DFT results

1. Ru3LuB2 (#191): r2SCAN meta-GGA cell volume (Z = 1) 77.31 Å³
2. Mn2SrCs3Cl9 (#164): r2SCAN+U+rVV10 cell volume 435.3 Å³, number of atoms in the cell 15
3. Co3CrO5(OH)3 (Pm): r2SCAN meta-GGA cell volume 110.1 Å³, number of atoms in the cell 15, volume per atom 7.340 Å³
4. 75R-carborundum: MEAM (force field) cell volume (hexagonal axes) 1553 Å³, number of formula units Z 75
5. CaC2-type lutetium dicarbide: BEEF-vdW cell volume (Z = 2) 78.36 Å³
6. Sn4TiS4Se6 (P3m1): rVV10 cell volume (15 atoms) 373.4 Å³
7. PtK2S2 (#36): r2SCAN+D3(BJ)-ATM+SOC cell volume (20 atoms) 487.9 Å³, volume per atom 24.39 Å³
8. W2VB2 (#127): HSE06 hybrid DFT cell volume (10 atoms) 107.2 Å³, volume per atom 10.72 Å³
9. BeSr3SiP4 (#5): r2SCAN meta-GGA cell volume 841.7 Å³, number of formula units Z 4
10. GeSi4C5 (#82): PET-OMat-S (machine-learned potential) cell volume 216.0 Å³, number of formula units Z 2
11. tellurium(IV) iodide (#15): r2SCAN+rVV10 cell volume (Z = 4) 828.2 Å³, volume per atom 41.41 Å³
12. AlGaIn2P4 (#8): PET-OMat-S (machine-learned potential) cell volume 377.1 Å³, number of formula units Z 2
13. CuBF5 (#15): r2SCAN meta-GGA cell volume 341.9 Å³, number of formula units Z 4
14. Au2RbCsO2 (#71): MACE-MPA-0 (machine-learned potential) cell volume 646.9 Å³, number of formula units Z 4, volume per atom 26.95 Å³
15. GaTlSeTe (#187): DFT-LDA cell volume (Z = 2) 235.8 Å³
16. RuZr2Ge2 (#127): DFT (PBEsol) cell volume 170.9 Å³, number of atoms in the cell 10
17. Sc3MnPb2 (P-3m1): DFT (PBEsol) cell volume (Z = 1) 127.4 Å³, volume per atom 21.24 Å³
18. K2NiF4-type calcium orthosilicate: DFT (PBEsol) cell volume 148.7 Å³, number of formula units Z 2
19. GaNbTiC (#186): DFT-LDA cell volume (8 atoms) 107.9 Å³, volume per atom 13.48 Å³
20. orthorhombic lanthanum rhodium oxide: BLYP cell volume 267.0 Å³, number of formula units Z 4
21. Y6In2N (Fm-3m): r2SCAN+rVV10 cell volume 906.5 Å³, number of formula units Z 4
22. Zr3Pt2S7Se3 (P3m1): rev-vdW-DF2 cell volume 324.9 Å³, number of atoms in the cell 15
23. KAg3Ta12O32 (P222): HSE06 hybrid DFT cell volume 532.3 Å³, number of atoms in the cell 48
24. Mg4Ba (#139): PET-OMat-S (machine-learned potential) cell volume (Z = 2) 319.4 Å³, volume per atom 31.94 Å³